Simulation summary

tetragonal InMgO₄V (space group No. 76) by r2SCAN+U shifted to the HSE06 gap -> E_onset (direct absorption, α = 1/μm) 3.07 eV, computed optical absorption onset relative to Eg 0.11 eV, E_onset (direct absorption, α = 10/μm) 3.14 eV, α at 589 nm (direct transitions only) 0.00 per μm, theoretical maximum power conversion efficiency of a 0.5 μm thick solar cell from direct absorption 3.1 %
monoclinic Cl₃HoNTb (space group No. 12) by r2SCAN+rVV10 shifted to the HSE06 gap (remark: 4f levels left out) -> E_onset (direct absorption, α = 1/μm) 3.86 eV, computed optical absorption onset relative to Eg 0.82 eV, E_onset (direct absorption, α = 10/μm) 4.61 eV, α at 589 nm (direct transitions only) 0.00 per μm, theoretical maximum power conversion efficiency of a 0.5 μm thick solar cell from direct absorption 0.1 %
tetragonal C₆H₁₀AuCl (space group No. 76) by r2SCAN+rVV10 shifted to the HSE06 gap -> E_onset (direct absorption, α = 1/μm) 4.74 eV, computed optical absorption onset relative to Eg 0.08 eV, E_onset (direct absorption, α = 10/μm) 5.15 eV, α at 589 nm (direct transitions only) 0.00 per μm, theoretical maximum power conversion efficiency of a 0.5 μm thick solar cell from direct absorption 0.0 %
monoclinic C₁₆H₁₆N₂O₄S (space group No. 4) by r2SCAN+rVV10 shifted to the HSE06 gap -> E_onset (direct absorption, α = 1/μm) 2.89 eV, computed optical absorption onset relative to Eg 0.16 eV, E_onset (direct absorption, α = 10/μm) 2.94 eV, α at 589 nm (direct transitions only) 0.00 per μm, theoretical maximum power conversion efficiency of a 0.5 μm thick solar cell from direct absorption 5.5 %
orthorhombic H₃RbSe₂ (space group No. 36) by r2SCAN+rVV10 shifted to the HSE06 gap -> E_onset (direct absorption, α = 1/μm) 4.20 eV, computed optical absorption onset relative to Eg 0.16 eV, E_onset (direct absorption, α = 10/μm) 4.72 eV, α at 589 nm (direct transitions only) 0.00 per μm, theoretical maximum power conversion efficiency of a 0.5 μm thick solar cell from direct absorption 0.0 %
monoclinic F₅Fe₂LiO (space group No. 7) by r2SCAN+U shifted to the HSE06 gap -> E_onset (direct absorption, α = 1/μm) 4.44 eV, computed optical absorption onset relative to Eg 0.17 eV, E_onset (direct absorption, α = 10/μm) 4.60 eV, α at 589 nm (direct transitions only) 0.00 per μm, theoretical maximum power conversion efficiency of a 0.5 μm thick solar cell from direct absorption 0.0 %
Ca2MgPoO6 (space group P21/c) by r2SCAN shifted to the HSE06 gap -> E_onset (direct absorption, α = 1/μm) 3.50 eV, computed optical absorption onset relative to Eg 0.21 eV, E_onset (direct absorption, α = 10/μm) 3.71 eV, α at 589 nm (direct transitions only) 0.00 per μm, theoretical maximum power conversion efficiency of a 0.5 μm thick solar cell from direct absorption 1.2 %
orthorhombic GaGd₃O₆ (space group No. 36) by r2SCAN shifted to the HSE06 gap -> E_onset (direct absorption, α = 1/μm) 5.55 eV, computed optical absorption onset relative to Eg 0.26 eV, E_onset (direct absorption, α = 10/μm) 6.13 eV, α at 589 nm (direct transitions only) 0.00 per μm, theoretical maximum power conversion efficiency of a 0.5 μm thick solar cell from direct absorption 0.0 %